DFT results

derived from the study of a defect (r2SCAN, against HSE06's band edges), and from the study of self-trapping (r2SCAN, with the carrier's self-interaction removed) predicts that Sc2WO6 [P321, #150] has a hole-to-proton replacement energy of -1.91 eV.